DFT results

HfPtS₄ [P2/m] | PET-MAD-S 1.6+D3(BJ) (machine-learned potential) | volume of the conventional unit cell 123.2 Å³ | number of atoms in the cell 6 | volume per atom 20.53 Å³
beta-GaN | GFN1-xTB (tight binding) | cell volume (8 atoms) 103.3 Å³ | volume per atom 12.91 Å³
HfTa₂MoC₃ [Cm] | r2SCAN meta-GGA | cell volume (Z = 2) 173.0 Å³
AlB₄NP₄ [R3m] | DFT (PBEsol) | unit cell volume (hexagonal axes, 30 atoms) 348.3 Å³ | volume per atom 11.61 Å³
Li₅Cu₃Ti₃GeO₁₂ [P1̄] | r²SCAN+U | conventional cell volume 473.8 Å³ | number of formula units Z 2 | volume per atom 9.870 Å³
monoclinic CsHSO₄ | PET-OMAD-S (machine-learned potential) | unit cell volume (Z = 4) 457.6 Å³
CrF₂ [P2₁/c] | DFT (PBE) | volume of the unit cell (Z = 2) 83.64 Å³
Cd₂HgZnSe₃S [Pmm2] | r2SCAN meta-GGA | volume of the unit cell (8 atoms) 211.1 Å³